Ag<sub>2</sub>HgPbS<sub>2</sub>TeSe [P1, triclinic] was studied in GGA-PBEsol, where its lowest optical phonon at the zone centre (negative if imaginary) equals 25.84 cm⁻¹.
Within PET-OMat-S (machine-learned potential), Hg<sub>2</sub>Mg<sub>4</sub>SeTe<sub>5</sub> [P3m1, trigonal] ([11-20] axis strained by +1.6%, remaining dimensions unchanged) is found to have a lowest optical phonon at the zone centre (negative if imaginary) of 15.98 cm⁻¹.